Calculated properties

Crystal, Space group, Method, Result
Bi2PdIrO8, No. 10, r2SCAN meta-GGA, EFG Vzz (Bi) -8.40 ×10²¹ V/m²; magnitude of the Bi quadrupole coupling constant 85.8 MHz; maximum bismuth nuclear quadrupole resonance (NQR) frequency 14.2 MHz
La2ZnTe, No. 63, r2SCAN+rVV10, EFG Vzz (Zn) 2.42 ×10²¹ V/m²; asymmetry parameter of the electric field gradient at Zn 0.77; magnitude of the Zn quadrupole coupling constant 7.13 MHz; maximum zinc nuclear quadrupole resonance (NQR) frequency 1.96 MHz; EFG Vzz (Te) -0.82 ×10²¹ V/m²; asymmetry parameter of the electric field gradient at Te 0.63
ZnIn8Bi2, No. 71, r2SCAN meta-GGA, EFG Vzz (Zn) 3.12 ×10²¹ V/m²; asymmetry parameter of the electric field gradient at Zn 0.72; magnitude of the Zn quadrupole coupling constant 9.22 MHz; maximum zinc nuclear quadrupole resonance (NQR) frequency 2.55 MHz; EFG Vzz (Bi) 16.2 ×10²¹ V/m²; asymmetry parameter of the electric field gradient at Bi 0.98
Cu2NiS3, Cc, r2SCAN meta-GGA, EFG Vzz (Ni) -0.70 ×10²¹ V/m²; asymmetry parameter of the electric field gradient at Ni 0.57; magnitude of the Ni quadrupole coupling constant 2.73 MHz; maximum nickel nuclear quadrupole resonance (NQR) frequency 1.44 MHz
La4N2Te3, No. 15, r2SCAN+rVV10, EFG Vzz (N) 0.75 ×10²¹ V/m²; asymmetry parameter of the electric field gradient at N 0.56; magnitude of the N quadrupole coupling constant 0.368 MHz; maximum nitrogen nuclear quadrupole resonance (NQR) frequency 0.328 MHz
Li2HgGa2I6, No. 2, r2SCAN+rVV10, EFG Vzz (Li) 0.083 ×10²¹ V/m²; asymmetry parameter of the electric field gradient at Li 0.37; magnitude of the Li quadrupole coupling constant 0.081 MHz; maximum lithium nuclear quadrupole resonance (NQR) frequency 0.041 MHz; EFG Vzz (Ga) -9.42 ×10²¹ V/m²; asymmetry parameter of the electric field gradient at Ga 0.37
Ti3VC2, Imma, r2SCAN meta-GGA, EFG Vzz (V) 8.75 ×10²¹ V/m²; asymmetry parameter of the electric field gradient at V 0.79; magnitude of the V quadrupole coupling constant 11.0 MHz; maximum vanadium nuclear quadrupole resonance (NQR) frequency 2.20 MHz
C38H32Cl4Si2, P-1, r2SCAN+rVV10, EFG Vzz (Si) 3.25 ×10²¹ V/m²; asymmetry parameter of the electric field gradient at Si 0.15
CsFeAsF6, C2, r2SCAN+U, EFG Vzz (Cs) -8.33 ×10²¹ V/m²; asymmetry parameter of the electric field gradient at Cs 0.13; magnitude of the Cs quadrupole coupling constant 0.691 MHz; maximum cesium nuclear quadrupole resonance (NQR) frequency 0.148 MHz; EFG Vzz (Fe) 8.97 ×10²¹ V/m²; asymmetry parameter of the electric field gradient at Fe 0.03
Hf3TaC2As2, No. 156, r2SCAN meta-GGA, EFG Vzz (Ta) -6.00 ×10²¹ V/m²; asymmetry parameter of the electric field gradient at Ta 0.00; magnitude of the Ta quadrupole coupling constant 460 MHz; maximum tantalum nuclear quadrupole resonance (NQR) frequency 98.5 MHz
K2PbPuCl8, No. 10, r2SCAN+U, EFG Vzz (K) 1.38 ×10²¹ V/m²; asymmetry parameter of the electric field gradient at K 0.45; magnitude of the K quadrupole coupling constant 2.02 MHz; maximum potassium nuclear quadrupole resonance (NQR) frequency 1.04 MHz; EFG Vzz (Pb) -40.2 ×10²¹ V/m²; asymmetry parameter of the electric field gradient at Pb 0.33
LaEuI4, C2/c, r2SCAN+rVV10, EFG Vzz (La) -8.45 ×10²¹ V/m²; asymmetry parameter of the electric field gradient at La 0.54; magnitude of the La quadrupole coupling constant 42.1 MHz; maximum lanthanum nuclear quadrupole resonance (NQR) frequency 8.74 MHz; EFG Vzz (Eu) -3.96 ×10²¹ V/m²; asymmetry parameter of the electric field gradient at Eu 0.51
ZrIn2Al, P4/mmm, r2SCAN meta-GGA, EFG Vzz (Zr) 2.22 ×10²¹ V/m²; asymmetry parameter of the electric field gradient at Zr 0.00; magnitude of the Zr quadrupole coupling constant 9.44 MHz; maximum zirconium nuclear quadrupole resonance (NQR) frequency 2.83 MHz; EFG Vzz (In) 9.49 ×10²¹ V/m²; asymmetry parameter of the electric field gradient at In 0.18
FeRh4PdGa2, No. 123, r2SCAN meta-GGA, EFG Vzz (Fe) -1.11 ×10²¹ V/m²; asymmetry parameter of the electric field gradient at Fe 0.00; EFG Vzz (Rh) -3.53 ×10²¹ V/m²; asymmetry parameter of the electric field gradient at Rh 0.61; EFG Vzz (Pd) -4.22 ×10²¹ V/m²; asymmetry parameter of the electric field gradient at Pd 0.00
Mg4Zn3In, P4/mmm, r2SCAN meta-GGA, EFG Vzz (Mg) 0.09 ×10²¹ V/m²; asymmetry parameter of the electric field gradient at Mg 0.67; magnitude of the Mg quadrupole coupling constant 0.441 MHz; maximum magnesium nuclear quadrupole resonance (NQR) frequency 0.123 MHz; EFG Vzz (In) -0.44 ×10²¹ V/m²; asymmetry parameter of the electric field gradient at In 0.00
V4AlGeC2, No. 187, r2SCAN meta-GGA, EFG Vzz (Al) -3.58 ×10²¹ V/m²; asymmetry parameter of the electric field gradient at Al 0.00; magnitude of the Al quadrupole coupling constant 12.7 MHz; maximum aluminum nuclear quadrupole resonance (NQR) frequency 3.80 MHz; EFG Vzz (Ge) -18.1 ×10²¹ V/m²; asymmetry parameter of the electric field gradient at Ge 0.00
Rb3AcO3, No. 74, r2SCAN+rVV10, EFG Vzz (Ac) 73.3 ×10²¹ V/m²; asymmetry parameter of the electric field gradient at Ac 0.59
NaNdGa4S8, No. 70, r2SCAN meta-GGA, EFG Vzz (Na) 0.27 ×10²¹ V/m²; asymmetry parameter of the electric field gradient at Na 0.78; magnitude of the Na quadrupole coupling constant 0.682 MHz; maximum sodium nuclear quadrupole resonance (NQR) frequency 0.374 MHz
RbZn2(BO3)Cl2, No. 155, r2SCAN meta-GGA, EFG Vzz (O) -6.24 ×10²¹ V/m²; asymmetry parameter of the electric field gradient at O 0.92; magnitude of the O quadrupole coupling constant 3.86 MHz; maximum oxygen nuclear quadrupole resonance (NQR) frequency 1.04 MHz; EFG Vzz (Cl) 9.68 ×10²¹ V/m²; asymmetry parameter of the electric field gradient at Cl 0.00
Hf3Ru3Ge2Si, No. 189, r2SCAN meta-GGA, EFG Vzz (Hf) -7.53 ×10²¹ V/m²; asymmetry parameter of the electric field gradient at Hf 0.29; magnitude of the Hf quadrupole coupling constant 614 MHz; maximum hafnium nuclear quadrupole resonance (NQR) frequency 130 MHz; EFG Vzz (Ru) 1.68 ×10²¹ V/m²; asymmetry parameter of the electric field gradient at Ru 0.51
BaB2S4, R-3c, r2SCAN+rVV10, EFG Vzz (B) 2.47 ×10²¹ V/m²; asymmetry parameter of the electric field gradient at B 0.28; magnitude of the B quadrupole coupling constant 2.43 MHz; maximum boron nuclear quadrupole resonance (NQR) frequency 1.23 MHz
Bi4CoFe3O12, No. 1, r2SCAN+U, EFG Vzz (Co) 15.5 ×10²¹ V/m²; asymmetry parameter of the electric field gradient at Co 0.17; magnitude of the Co quadrupole coupling constant 157 MHz; maximum cobalt nuclear quadrupole resonance (NQR) frequency 33.6 MHz
SrCa2AlO, P4/mmm, r2SCAN meta-GGA, EFG Vzz (Sr) -2.27 ×10²¹ V/m²; asymmetry parameter of the electric field gradient at Sr 0.00; magnitude of the Sr quadrupole coupling constant 16.8 MHz; maximum strontium nuclear quadrupole resonance (NQR) frequency 2.80 MHz; EFG Vzz (Ca) -4.09 ×10²¹ V/m²; asymmetry parameter of the electric field gradient at Ca 0.20
AgCuS, Pnma, r2SCAN meta-GGA, EFG Vzz (S) 3.98 ×10²¹ V/m²; asymmetry parameter of the electric field gradient at S 0.64; magnitude of the S quadrupole coupling constant 6.67 MHz; maximum sulfur nuclear quadrupole resonance (NQR) frequency 3.56 MHz